Calculated properties

HSEsol run on PdTe (space group R3m) finished: DOS within ~0.2 eV of E_F = 0.352 states/eV per atom
r²SCAN run on MnCu3Zn4 (space group P4/mmm), +1.5% biaxial strain in the (100) plane (remark: doubtful) finished: strain energy per atom = 2.924 meV atom⁻¹, average in-plane stress (tensile positive) = 2.413 GPa
r²SCAN+rVV10 run on BaAgBi₃ (space group Pmn2₁) finished: Ba 5p PDOS per atom integrated over occupied states = 6.0, barycentre of the filled part of the Ba 5p band referenced to the Fermi energy = -14.06 eV, Ag 4d PDOS per atom integrated over occupied states = 9.8, barycentre of the filled part of the Ag 4d band referenced to the Fermi energy = -4.83 eV, Bi 6s PDOS per atom integrated over occupied states = 1.9, barycentre of the filled part of the Bi 6s band referenced to the Fermi energy = -10.80 eV
r²SCAN run on Mo3P (space group I-42m) finished: phonon cutoff energy = 53 meV
r²SCAN run on ordered Ba₀.₅Sr₀.₅F₂ (space group R-3m) finished: formation energy per atom = -4.2 eV/atom
r²SCAN run on BaCuScSe₃ (space group Cmcm), T = 300 K finished: phonon thermal conductivity = 2.3 W/m-K, monoisotopic lattice thermal conductivity = 2.3 W/m-K, κ_lat (grain size 100 nm) = 1.8 W/m-K, lattice heat diffusivity = 1.4 mm²/s, C_V per unit volume = 1.65 MJ/(m³ K), anharmonic phonon linewidth as a percentage of phonon frequency (weighted by heat capacity) = 2.5
r²SCAN+rVV10 run on NaSrAs (space group P-62m) finished: ΔE_hull = 0.0 meV atom⁻¹, cohesive energy E_c = 3.12 eV/atom, D_calc = 3.85 g/cm^3
r²SCAN run on Mg2IrSi2 (space group P4/mbm) finished: ρλ along the worst axis = 34.4 ×10⁻¹⁶ Ω m²
r²SCAN run on Cr3MnAl2 (space group P4mm) finished: magnetic moment = 0.1 Bohr magnetons per atom
r²SCAN+U run on RaCuOsO₅ (space group C2/c) finished: density of states at the Fermi energy = 0.19 per eV per atom
r²SCAN run on NaTl₂Al₃F₁₂ (space group R-3m) finished: effective hole mass parallel to the ab plane = 21 mₑ, m*_h,∥c = 12 mₑ
r²SCAN+rVV10 run on Bi4GeSe4 (space group P-3m1) finished: atomic volume = 29 Å3/atom
r²SCAN run on Ga3BN3As (space group P3m1) finished: D_calc = 5.812 g/cm^3, mean nearest-neighbour (NN) spacing = 1.870 angstrom, a-axis length = 3.229 angstrom, unit-cell parameter c = 10.66 angstrom, average distance from the B site to its first coordination shell = 1.583 angstrom
r²SCAN run on Ta₅GaSi₂ (space group I4/mcm) finished: bulk modulus B_0 = 220 GPa
r²SCAN+rVV10 run on Rb₂TlAlSb₂ (space group Ibam) finished: ΔE_hull = 30 meV atom⁻¹, cohesive energy E_c = 2.65 eV/atom, D_calc = 4.99 g/cm^3, ΔH_f (incl. SOC) = -0.419 eV/atom
r²SCAN run on HfRh₆Ga (space group P4/mmm) finished: atomic volume = 14 Å3/atom